Simulation summary

* Cu₄MgSn in F4̄3m, -1% isotropic strain within the (001) plane: DFT (PBEsol) softest optical mode frequency at q = 0 (negative if unstable) 73.71 1/cm
* CaO₆TeTi in P312: r2SCAN meta-GGA softest optical mode frequency at q = 0 (negative if unstable) 113.8 1/cm, average high-frequency dielectric constant 3.913, n∞ (orientational average) 1.978, ne − no -0.330
* Ni₂Si₂TiZr in R3m: SevenNet-0+D3(BJ) (machine-learned potential) softest optical mode frequency at q = 0 (negative if unstable) 99.31 1/cm
* Br₂HK in R3̄m: PET-OMat-S (machine-learned potential) softest optical mode frequency at q = 0 (negative if unstable) 50.60 1/cm
* Al₂SSe in P2/m: DFT (PBEsol) softest optical mode frequency at q = 0 (negative if unstable) 58.38 1/cm, average high-frequency dielectric constant 6.526, n∞ (orientational average) 2.555
* lithium hexafluoroplumbate in P3̄1m: SevenNet-0 (machine-learned potential) softest optical mode frequency at q = 0 (negative if unstable) 132.3 1/cm
* Be₃CdS₃Se in Pmm2, -1.5% uniaxial deformation along [100]: r2SCAN meta-GGA softest optical mode frequency at q = 0 (negative if unstable) 67.40 1/cm
* N in P63/mmc, at 1 GPa: PBEsol+D3(BJ) softest optical mode frequency at q = 0 (negative if unstable) -66.65 1/cm
* CuAl2-type AgIn₂: PET-MAD-S 1.6 (machine-learned potential) softest optical mode frequency at q = 0 (negative if unstable) 40.12 1/cm
* ClFILa in R3m, -0.75% isotropic strain within the (0001) plane: PET-MAD-S 1.6+D3(BJ) (machine-learned potential) softest optical mode frequency at q = 0 (negative if unstable) 77.91 1/cm
* barium indium tantalate in Fm3̄m: r2SCAN+D3(BJ)-ATM softest optical mode frequency at q = 0 (negative if unstable) 67.36 1/cm, average high-frequency dielectric constant 4.344, n∞ (orientational average) 2.084, ne − no 0.000
* CdHgSeTe in Pm, +1.6% [001] uniaxial strain, lateral dimensions fixed: r2SCAN meta-GGA softest optical mode frequency at q = 0 (negative if unstable) 20.02 1/cm